Simulation summary

| crystal | space group | case | method | remark | result |
|---|---|---|---|---|---|
| AsF4 | P1 | at 1.5 GPa | r2SCAN+D3(BJ) | - | lowest optical phonon frequency at Γ (imaginary shown as negative) 58.17 cm⁻¹ |
| ZrAgAl2 | P4/mmm | - | PET-OMAD-S (machine-learned potential) | - | lowest optical phonon frequency at Γ (imaginary shown as negative) 98.99 cm⁻¹ |
| GaAl4As5 | R3m | - | PET-OMAD-S+D3(BJ) (machine-learned potential) | - | lowest optical phonon frequency at Γ (imaginary shown as negative) 44.18 cm⁻¹; directionally averaged lattice thermal conductivity κL at 300 K 35.93 W/(m·K); basal-plane (⊥ c) lattice thermal conductivity at T = 300 K 40.07 W/(m·K); lattice thermal conductivity parallel to c (300 K) 27.64 W/(m·K); average κL at 300 K (isotopically pure) 36.12 W/(m·K) |
| TiRh2In | Fm-3m | - | CHGNet 0.3.0 (machine-learned potential) | - | lowest optical phonon frequency at Γ (imaginary shown as negative) 79.15 cm⁻¹ |
| TaPd2Al | P4/mmm | biaxially strained by -1% in the (001) plane | DFT-HSE06 | - | lowest optical phonon frequency at Γ (imaginary shown as negative) 116.2 cm⁻¹ |
| K2Li2PtO4 | C2/m | ε_[001] = -0.5%, uniaxial | DFT-PBEsol | - | lowest optical phonon frequency at Γ (imaginary shown as negative) 85.23 cm⁻¹ |
| Ga4BAs5 | R3m | -0.5% uniaxial strain along [11-20] | MACE-MPA-0 (machine-learned potential) | - | lowest optical phonon frequency at Γ (imaginary shown as negative) 43.87 cm⁻¹ |
| SnSi6C | Pm | -2.25% (100) biaxial strain, out-of-plane dimension fixed | GFN1-xTB (tight binding) | - | lowest optical phonon frequency at Γ (imaginary shown as negative) -39.84 cm⁻¹ |
| ordered In0.75Ga0.25P | Amm2 | biaxially strained by +1.5% in the (001) plane | DFT-PBEsol | - | lowest optical phonon frequency at Γ (imaginary shown as negative) 53.33 cm⁻¹ |
| ScAgHfS4 | Imma | - | DFT-r2SCAN | - | lowest optical phonon frequency at Γ (imaginary shown as negative) 55.49 cm⁻¹; directionally averaged lattice thermal conductivity κL at 300 K 2.669 W/(m·K); average κL at 300 K (isotopically pure) 2.677 W/(m·K) |
| CdCu2SiSe4 | I-42m | - | DFT (LDA) | - | lowest optical phonon frequency at Γ (imaginary shown as negative) 46.28 cm⁻¹ |
| BaFeO3 | Pm-3m | biaxially strained by -0.75% in the (001) plane | DFT-r2SCAN | - | lowest optical phonon frequency at Γ (imaginary shown as negative) -76.74 cm⁻¹ |
| MnWV4 | F-43m | - | MACE-MPA-0 (machine-learned potential) | - | lowest optical phonon frequency at Γ (imaginary shown as negative) 113.1 cm⁻¹ |
| GaAl2PBi2 | P3m1 | - | PET-OMAD-S (machine-learned potential) | - | lowest optical phonon frequency at Γ (imaginary shown as negative) 30.33 cm⁻¹ |
| MgScCu2 | Fm-3m | - | DFT-HSE06 | - | lowest optical phonon frequency at Γ (imaginary shown as negative) 92.06 cm⁻¹ |
| Zn2PbSeS3 | Cm | - | PET-MAD-S 1.6+D3(BJ) (machine-learned potential) | - | lowest optical phonon frequency at Γ (imaginary shown as negative) 72.86 cm⁻¹ |
| ScHOSe | P21/m | - | MACE-MPA-0+D3(BJ) (machine-learned potential) | - | lowest optical phonon frequency at Γ (imaginary shown as negative) 98.49 cm⁻¹ |
| MgNb2Ni3 | P4/mmm | on the lattice of MgNb2Ir3 | DFT-HSE06 | - | lowest optical phonon frequency at Γ (imaginary shown as negative) 69.41 cm⁻¹ |
| ordered Zn0.5Hg0.5Se | Cm | ε_[001] = +2%, uniaxial | DFT-PBEsol | - | lowest optical phonon frequency at Γ (imaginary shown as negative) 19.35 cm⁻¹ |
| In4NSbPAs | Cm | +1.5% uniaxial strain along [010], other dimensions held | DFT-r2SCAN | - | lowest optical phonon frequency at Γ (imaginary shown as negative) 42.12 cm⁻¹ |
| RbHgInF6 | P312 | - | DFT-r2SCAN | - | lowest optical phonon frequency at Γ (imaginary shown as negative) 42.04 cm⁻¹ |
| ordered Mg0.25Cd0.75Te | Pmm2 | - | DFT-PBEsol | - | lowest optical phonon frequency at Γ (imaginary shown as negative) 32.49 cm⁻¹ |
| V2Sn | I4/mmm | +1% biaxial strain in the (100) plane | PET-OMat-S (machine-learned potential) | - | lowest optical phonon frequency at Γ (imaginary shown as negative) 167.8 cm⁻¹ |
| ScBiS3 | R3c | - | DFT-PBEsol | - | lowest optical phonon frequency at Γ (imaginary shown as negative) 56.62 cm⁻¹; average high-frequency dielectric constant 10.83; long-wavelength index of refraction (isotropic average) 3.291 |
| Cd2MnI5Cl | Cm | ε_[100] = +3%, uniaxial | rVV10 | - | lowest optical phonon frequency at Γ (imaginary shown as negative) 30.95 cm⁻¹ |
| CaIn2O4 | Fd-3m | biaxially strained by -1.2% in the (001) plane | DFT-r2SCAN | - | lowest optical phonon frequency at Γ (imaginary shown as negative) 91.80 cm⁻¹ |
| γ''-NbNi3 | I4/mmm | +1% uniaxial strain along [110] | HISS | - | lowest optical phonon frequency at Γ (imaginary shown as negative) 190.9 cm⁻¹ |
| MgYPd4 | F-43m | - | DFT-HSE06 | - | lowest optical phonon frequency at Γ (imaginary shown as negative) -43.49 cm⁻¹ |
| ordered Si0.5Ge0.125Sn0.375 | Pmm2 | biaxially strained by +0.8% in the (010) plane | MACE-MPA-0 (machine-learned potential) | - | lowest optical phonon frequency at Γ (imaginary shown as negative) 63.76 cm⁻¹ |
| Y4Se3SCl4 | Fmm2 | +1.5% shear strain between [100] and [001] | HSE06+D3(BJ) | - | lowest optical phonon frequency at Γ (imaginary shown as negative) 59.87 cm⁻¹ |
| VFe | P21/m | - | DFT-r2SCAN | not the ground state; doubtful: the cells may differ in a second way, such as a distortion that only some of them made, so their differences needn't come from the stated change | lowest optical phonon frequency at Γ (imaginary shown as negative) 168.4 cm⁻¹ |
| Ag2HfWO6 | R-3 | - | DFT-HSE06 | - | lowest optical phonon frequency at Γ (imaginary shown as negative) 68.43 cm⁻¹ |